Simulation summary

trigonal Hf16 N39 Sc22 (P3m1, trigonal) / r2SCAN+rVV10 / net moment m per formula unit: 0.00 μB
IrTaO4 (P21212) / r2SCANh / net moment m per formula unit: 0.00 μB
hexagonal Ba3 C2 O12 V3 (P-62m, hexagonal) / PBE+U (remark: another spin order may be lower) / net moment m per formula unit: 5.0 μB
CoTi4I3 (Amm2) / r²SCAN (remark: the magnetic order is undecided) / net moment m per formula unit: 3.13 μB
triclinic Ag5 Au2 In5 O48 S12 (P-1, triclinic) / HSE06 / net moment m per formula unit: 0.00 μB
tetragonal Co1 Ni1 O2 Te2 (P4mm, tetragonal) / GGA-PBEsol (remark: another spin order may be lower) / net moment m per formula unit: 0.74 μB
tetragonal K1 Mn1 Sb1 (P4/nmm, tetragonal) / DD-r2SCANH / net moment m per formula unit: 0.00 μB
langbeinite-type Tl2Ni2(SO4)3 / r2SCAN+U (remark: the magnetic order is undecided) / net moment m per formula unit: 0.00 μB